With r²SCAN, we obtain for Tb₂O₅C in Cmcm a formation energy of -3.1 eV atom⁻¹. With r²SCAN, we obtain for the palladium platinum selenide PdPtSe₂ in P4̄m2 an ε1 at 633 nm of 13 and an optical dielectric constant (imaginary part, 633 nm) of 18.